First-principles data

- SnPtS₄ [P3m1]: PBE+D3(BJ) unit cell volume (6 atoms) 123.0 Å³
- bismuth(III) oxide [P4₂/n]: r²SCAN unit cell volume (Z = 4) 340.8 Å³
- ditantalum nitride [P3̄m1]: r²SCAN unit cell volume (3 atoms) 40.02 Å³
- potassium hydroxide [P2₁/c]: revPBE+D3 unit cell volume (Z = 4) 167.0 Å³
- NbZnAl2 [I-4m2]: r²SCAN unit cell volume (Z = 2) 124.8 Å³
- LaFeCo₂ [R3̄m]: r²SCAN unit cell volume (hexagonal axes) 220.8 Å³, number of atoms in the cell 12
- Sc₂MnInC [P4/mmm]: r²SCAN unit cell volume (5 atoms) 84.45 Å³
- Zr₃Ti₃Al₂Si [P6̄2m]: LDA unit cell volume (Z = 1) 159.5 Å³
- KVTeO₅ [P2₁/c]: r²SCAN unit cell volume (Z = 4) 492.5 Å³, volume per atom 15.39 Å³
- NaSrFeF₆ [P3̄1c]: r²SCAN+U unit cell volume (18 atoms) 267.5 Å³, volume per atom 14.86 Å³
- K₂PdHgH₆ [Fm3̄m]: r²SCAN unit cell volume 579.6 Å³, number of formula units Z 4
- NbRu4Al3 [Pmmm]: PBEsol unit cell volume (Z = 1) 110.4 Å³, volume per atom 13.80 Å³
- Sn₂Te₅ [C2/m]: r²SCAN unit cell volume (14 atoms) 516.0 Å³
- MnFe₂Zn [P4/mmm]: r²SCAN unit cell volume (Z = 1) 51.68 Å³, volume per atom 12.92 Å³
- InGaAs₂ [P3m1]: LDA unit cell volume 299.2 Å³, number of atoms in the cell 12
- CsZn₂BO₃Cl₂ [R32]: HSE06 unit cell volume (hexagonal axes, Z = 3) 631.7 Å³, volume per atom 23.40 Å³
- NbSbF [R3m]: PET-MAD-S 1.6 (machine-learned potential) unit cell volume (hexagonal axes, Z = 3) 178.0 Å³, volume per atom 19.78 Å³
- MgNi₂P [Pnma]: MACE-MPA-0 (machine-learned potential) unit cell volume (16 atoms) 207.2 Å³, volume per atom 12.95 Å³
- K₂HF [R3̄m]: r²SCAN unit cell volume (hexagonal axes, 12 atoms) 244.6 Å³
- MgSnPSb [I2₁2₁2₁]: PET-OMAD-S (machine-learned potential) unit cell volume (16 atoms) 463.8 Å³
- B2 IrAl [Pm3̄m]: PET-OMAD-S (machine-learned potential) unit cell volume 26.71 Å³, number of formula units Z 1, volume per atom 13.35 Å³
- CrNi3Zn2 [P4/mmm]: r²SCAN+rVV10 unit cell volume 67.04 Å³, number of formula units Z 1
- Tl₂Sr(SeO₃)₂ [C2/m]: r²SCAN+rVV10 unit cell volume 404.1 Å³, number of formula units Z 2
- BaBiAsB₂O₇ [R3]: PBEsol unit cell volume (hexagonal axes) 483.3 Å³, number of atoms in the cell 36, volume per atom 13.42 Å³
- AuScNI [R3m]: r²SCAN+D3(BJ) unit cell volume (hexagonal axes, 12 atoms) 227.0 Å³, volume per atom 18.91 Å³
- BaO4 [P2/m]: rVV10 unit cell volume (Z = 1) 78.46 Å³, volume per atom 15.69 Å³
- HgZn2S3 [P21]: r²SCAN+D3(BJ) unit cell volume 254.0 Å³, number of atoms in the cell 12
- TaNbB₃ [Amm2]: PBEsol unit cell volume 197.5 Å³, number of formula units Z 4, volume per atom 9.873 Å³
- protactinium tetrachloride [I4₁/amd]: r²SCAN unit cell volume (Z = 4) 540.9 Å³
- La₂HfO₅ [C2/c]: r²SCAN unit cell volume (Z = 4) 453.8 Å³
- CrV₂CSi [Cmcm]: PBE unit cell volume (20 atoms) 230.2 Å³
- Y₂Pd₃Ge₂ [C2/m]: r²SCAN unit cell volume 261.9 Å³, number of formula units Z 2